Calculated properties

Compound  Symmetry  Theory  Result
C2 Ta1 Ti3 Tl2  No. 156  GGA-PBEsol  unit cell volume (8 atoms) 120.3 Å³; volume per atom 15.03 Å³
Ge1 Mg2 Se4  No. 227  GGA-PBEsol  unit cell volume (56 atoms) 1279 Å³
B4 Ca1 Hg1 O8  No. 2  HSE06 hybrid DFT  unit cell volume (Z = 1) 169.3 Å³; volume per atom 12.09 Å³
Ge4Si  C2/m  r2SCAN meta-GGA  unit cell volume 444.1 Å³; number of formula units Z 4